Computed values

r2SCAN run on Nb2InSn (space group Cm) finished: unit cell volume (Z = 38) = 3266 Å³, volume per atom = 21.49 Å³
LDA run on TiAgIr2 (space group P4/mmm) finished: unit cell volume = 57.56 Å³, number of atoms in the cell = 4